First-principles data

SrP$_2$O$_6$ (strontium metaphosphate) (space group P2$_1$/c), holes
functional: HSE06+SOC
remark: The holes are so heavy that they may hop rather than move in bands, which the calculation assumes
Seebeck coefficient at 900 K (doping 1e+18 per cm³): 832 μV/K
Seebeck coefficient at 900 K (doping 1e+19 per cm³): 634 μV/K
Seebeck coefficient at 900 K (doping 1e+20 per cm³): 436 μV/K
Seebeck coefficient at 900 K (doping 1e+21 per cm³): 236 μV/K